Calculated properties

crystal & symmetry & method & result \\
\hline
In2GaAsSb2 & P3m1 & GGA-PBE & volume of the unit cell 192.3 Å³; number of formula units Z 1 \\
trigonal Co3NiS4 & #164 & r2SCAN+rVV10 & volume of the unit cell 672.5 Å³; number of formula units Z 6 \\
Sc4FePd2Zn & R-3m & PET-OMat-S (machine-learned potential) & volume of the unit cell (hexagonal axes) 422.7 Å³; number of atoms in the cell 24; volume per atom 17.61 Å³ \\
MgZnO2 & P4/mmm & GGA-PBE & volume of the unit cell 39.65 Å³; number of formula units Z 1 \\